Computed values

When tetragonal Rb2CuAuBr2Cl4 in I4/mmm is calculated with r2SCAN+rVV10, the in-plane (ab) electron effective mass is 0.17 m₀.

We ran r2SCAN+U+rVV10 on monoclinic K2Co(C2O4)2·6H2O in P21/c and found that its effective electron mass in the b direction is 2.8 m₀ and its conduction-band effective mass along a is 3.1 m₀.

We ran r2SCAN+rVV10 on Rb5AgO2S in P4/mmm and found that its in-plane (ab) electron effective mass is 1.1 m₀ and its effective mass of electrons along the crystallographic c axis is 1.6 m₀.

We ran r2SCAN+rVV10 on orthorhombic C6H6MnO6S in Pnma and found that its effective electron mass in the b direction is 3.0 m₀, its conduction-band effective mass along a is 4.1 m₀ and its effective mass of electrons along the crystallographic c axis is 5.3 m₀.

We ran r2SCAN meta-GGA on monoclinic PrSbO4 in P21/c and found that its effective electron mass at 7° to the c direction is 0.43 m₀, its effective electron mass in the b direction is 0.47 m₀ and its effective electron mass at 7° to the a* axis is 0.57 m₀.

We ran r2SCAN+rVV10 on trigonal Cs2LiRuI6 in P-3m1 and found that its in-plane (ab) electron effective mass is 5.0 m₀.

We ran r2SCAN+U on monoclinic CaLaCrWO6 in Pc and found that its electron effective mass at 8° from the normal to the ab plane is 4.0 m₀, its m_e* at 8° from a is 6.1 m₀ and its effective electron mass in the b direction is 6.5 m₀.

We ran r2SCAN+rVV10 on monoclinic PaS4I in P21/m and found that its effective electron mass in the b direction is 3.8 m₀, its effective mass of electrons along the crystallographic c axis is 5.7 m₀ and its electron effective mass m* parallel to the reciprocal axis a* is 45 m₀.

When monoclinic Ca2SmTaO6 in Pc is calculated with r2SCAN meta-GGA, the effective electron mass in the b direction is 2.9 m₀, the electron mass 21° off the [101] direction is 3.1 m₀ and the electron mass 15° off the [10−1] direction is 3.4 m₀.

When monoclinic Sr2(OH)2IBr in Cm is calculated with r2SCAN meta-GGA, the electron mass 4° off the [10−1] direction is 0.38 m₀ and the electron mass transverse to that direction is 0.36 m₀.

We ran r2SCAN+rVV10 on triclinic C10H12N2O in P-1 and found that its effective electron mass at 3° to the a* axis is 1.8 m₀, its electron mass 5° off the [011] direction is 5.5 m₀ and its effective mass of electrons at an angle of 20° to the crystallographic b axis is 33 m₀.

When orthorhombic RbZnO in Immm is calculated with r2SCAN+rVV10, the effective electron mass in the b direction is 0.44 m₀ and the conduction-band effective mass along a is 9.3 m₀.